Within PBE+D3, a sheet of BaSnF4 (space group P4/nmm) (1 layer) is found to have an energy of cleavage of 0.21 J/m^2.
A 2D sheet of orthorhombic germanium monoselenide (2 layers) was studied in DFT-LDA (remark: doubtful), where its energy of cleavage equals 0.42 J/m^2.